r2SCAN meta-GGA gives LiEuP4O12 (space group #15) an isochoric specific heat at 298 K of 0.593 J/(g K).

r2SCAN meta-GGA gives the (100) facet of In2Ga2S3Se3 (space group #5) (film 4.8 angstroms in thickness) a surface ionization energy of 6.15 eV.

r2SCAN+rVV10 gives C8H14K2O12 (space group #14) an electron density of states mass of 17 m_e, an effective density of conduction states at 300 K of 1.8e+21 per cm³, a distance to the next conduction band of 0.00 eV, a hole mass of 8.9 m_e, a hole density of states mass of 8.6 m_e and an effective density of valence states at 300 K of 6.3e+20 per cm³.

r2SCAN+rVV10 gives Ba3Ag2S4 (space group C2/m) a highest phonon frequency of 270 cm-1, a highest longitudinal phonon frequency at gamma of 270 cm-1, a mean phonon frequency of 132 cm-1, a Debye temperature of the mean phonon frequency of 254 K, a widest phonon gap of 0 cm-1 and a zero point energy of 24.6 meV/atom.

r2SCAN with HSE06's shift gives melt-quenched amorphous ZnO-SnO2-Ga2O3 (31.3 mol% SnO2 and 11.7 mol% Ga2O3, balance ZnO) (remark: a learned potential made the glass) a refractive index at 633 nm of 2.021.

r2SCAN with HSE06 band edges predicts that a v_{P} center in wurtzite BP has a unpaired electrons (charge +1) of 0.00, a unpaired electrons (charge -1) of 0.00 and a unpaired electrons (charge -2) of 1.

HISS gives ScNi4Cu (space group #216) a lowest optical phonon at the zone centre (negative if imaginary) of 123.3 cm⁻¹.

HSE06 hybrid DFT predicts that the (110) facet of clinopyroxene CaZnGe2O6 (space group #15) (outermost layer GeO2, subsurface O, from the bulk band edges) has a surface ionization energy of 9.00 eV.

r2SCAN+rVV10 predicts that Au2BiTe (space group #166) has a permittivity at 633 nm (ε1) of -19 and a permittivity at 633 nm (ε2) of 20.

SevenNet-l3i5 (machine-learned potential) predicts that SrMgGaAl2 (space group #44) has a volume of 23.1 Å³/atom.

r2SCAN meta-GGA predicts that Sr2RhPtZn (space group #44) has a permittivity at 633 nm (ε1) of -0.55 and a permittivity at 633 nm (ε2) of 12.

DFT-LDA gives MgCd5S6 (space group Cm) (remark: doubtful: it includes the strain energy of another functional's geometry) an energy of mixing from CdS and MgS in the F-43m structure of 1.009 meV/atom.

r2SCAN meta-GGA predicts that La3RuPb (space group #221) (at the lattice parameters of La3RuSn) has a Poisson's ratio (Hill average) of 0.290, a longitudinal speed of sound in a polycrystal of 3.540 km/s, a transverse speed of sound in a polycrystal of 1.925 km/s and an elastic Debye temperature of 201.2 K.

r2SCAN meta-GGA gives CrMn (space group #221) a permittivity at 633 nm (ε1) of 5.1 and a permittivity at 633 nm (ε2) of 11.

HSE06 hybrid DFT gives Be_{Ga}-Li_{i} in cubic GaAs a binding energy (positive if they attract) (Fermi level at the valence band's top) of 0.32 eV, a binding energy (positive if they attract) (Fermi level at mid-gap) of 0.32 eV, a binding energy (positive if they attract) (Fermi level at the conduction band's bottom) of 0.32 eV and a binding energy (positive if they attract) (between neutral defects) of 1.67 eV.

r2SCAN+rVV10 predicts that Tl2MnGeTe4 (space group #121) has a gap slope with pressure of -160 meV/GPa, a calculated gap slope with log volume of 4.38 eV, a calculated least direct gap slope with log volume of 4.18 eV, a log moment slope with log volume of 0.08 and a hydrostatic bulk modulus of 27.3 GPa.

r2SCAN meta-GGA gives Pd15ZnBi4 (space group #123) a resistivity times mean free path along worst axis of 38.4 ×10⁻¹⁶ Ω m².

r2SCAN+U+rVV10 gives Cs2CrI4 (space group #139) a states at the Fermi level per eV per atom of its element (Cr 3d) of 0.43 and a states at the Fermi level per eV per atom of its element (I 5p) of 0.067.

r2SCAN meta-GGA gives Mn2P3 (space group C2/m) an elastic constant (C44) of 80.5 GPa, an elastic constant (C55) of 116 GPa, an elastic constant (C66) of 131 GPa, an elastic constant (C15) of 41.6 GPa, an elastic constant (C25) of -13.1 GPa and an elastic constant (C35) of 13.9 GPa.

r2SCAN+rVV10 gives AgIn5Te8 (space group #5) a hole mass (at 7° from the normal to the bc plane) of 0.35 m_e, a hole mass (along b) of 0.72 m_e and a hole mass (at 7° from c) of 0.97 m_e.

r2SCAN+rVV10 gives BiRuF7 (space group #14) a calculated band gap of 0.81 eV.

r2SCAN meta-GGA gives SrLa12Co6 (space group #204) a states at the Fermi level per eV per atom of its element (Sr 4d) of 1.02, a states at the Fermi level per eV per atom of its element (La 5d) of 0.67, a states at the Fermi level per eV per atom of its element (La 4f) of 0.067 and a states at the Fermi level per eV per atom of its element (Co 3d) of 0.48.

r2SCAN+rVV10 predicts that tetragonal Ta2Ni (211)/cubic cadmium telluride (110) (remark: this method failed a lab check: work of separation) has a work of separation of 1.99 J/m².

r2SCAN meta-GGA predicts that NbFe4Au (space group #216) has a largest atomic moment of 2.61 μB, a magnetisation of 1.24 T and a size of the spin polarisation at Fermi level of 52 %.